formula, space group, method, result
CaAuZn2, Cmcm, r2SCAN+SOC, cell volume 308.4 Å³; number of formula units Z 4
GaInBN3, P3m1, PBE, volume of the unit cell (6 atoms) 66.95 Å³; volume per atom 11.16 Å³